1. ZnSiO3 (zinc metasilicate) (space group R3c): PBEsol unit cell volume (hexagonal axes) 253.2 Å³, number of formula units Z 6, volume per atom 8.439 Å³
2. GaLaNiRhSb (space group P4/nmm): r2SCAN unit cell volume 196.9 Å³, number of formula units Z 2
3. Cl4Hf2STe3 (space group Cm): r2SCAN+D3(BJ) volume of the unit cell (Z = 2) 541.6 Å³, volume per atom 27.08 Å³
4. F4SnZn (space group C2/c): r2SCAN conventional cell volume 319.7 Å³, number of formula units Z 4
5. Ba2SrCaSe2S2 (space group P2/m): HSE06 unit-cell volume 245.5 Å³, number of formula units Z 1
6. AsTeZr (space group Immm): r2SCAN unit cell volume (Z = 4) 276.5 Å³
7. Co2Ni3Si10 (space group R-3m): LDA cell volume (hexagonal axes, Z = 3) 561.4 Å³
8. Ho2CBi (space group P63/mmc): r2SCAN unit cell volume (8 atoms) 177.7 Å³
9. Ge3Si4Sn (space group P21/m): PBE unit cell volume 375.9 Å³, number of formula units Z 2, volume per atom 23.49 Å³
10. BiInS4Tl2 (space group Imma): r2SCAN conventional cell volume (32 atoms) 816.6 Å³, volume per atom 25.52 Å³
11. chalcopyrite cadmium silicon diarsenide (space group I-42d): SCAN unit cell volume 379.7 Å³, number of atoms in the cell 16
12. beta-gold monoselenide: r2SCAN+rVV10 conventional cell volume (8 atoms) 183.2 Å³
13. CuAl5 (space group P2/m): EAM (force field) volume of the unit cell 95.16 Å³, number of formula units Z 1
14. O5Pt3Rh (space group Pmm2): r2SCAN cell volume 902.2 Å³, number of atoms in the cell 72
15. RbBrF6 (space group R-3m): rMS-RPBEl unit cell volume (hexagonal axes, 24 atoms) 493.1 Å³
16. CuW (space group R-3m): SevenNet-0 (machine-learned potential) unit cell volume (hexagonal axes, 6 atoms) 88.19 Å³
17. Ta3Sb (space group Pm-3n): PBE unit cell volume (8 atoms) 148.8 Å³
18. BaIn2Ge2 (space group I4/mmm): r2SCAN volume of the conventional unit cell (Z = 2) 271.3 Å³, volume per atom 27.13 Å³
19. CoMoP2 (space group P63/mmc): r2SCAN volume of the unit cell 104.4 Å³, number of formula units Z 2
20. CuGePS (space group R3m): PET-OMAD-S (machine-learned potential) unit cell volume (hexagonal axes) 221.3 Å³, number of atoms in the cell 12
21. Rb2PtC2 (space group P-3m1): PBE unit-cell volume 135.5 Å³, number of formula units Z 1
22. Cs2LaN4Re (space group I-4): PBEsol cell volume V 359.7 Å³, number of formula units Z 2, volume per atom 22.48 Å³
23. Cd2MgSTe2 (space group P3m1): MACE-MPA-0 (machine-learned potential) cell volume 193.3 Å³, number of atoms in the cell 6, volume per atom 32.22 Å³
24. CoScTe (space group F-43m): r2SCAN+rVV10 conventional cell volume 215.8 Å³, number of formula units Z 4, volume per atom 17.98 Å³